Calculated properties

rock-salt SnSb (Fm-3m)
functional: r2SCAN+rVV10
volume of the conventional unit cell (Z = 4): 228.3 Å³

Mg8Hg3PdS12 (P1)
functional: r2SCAN
volume of the conventional unit cell (Z = 1): 558.5 Å³
volume per atom: 23.27 Å³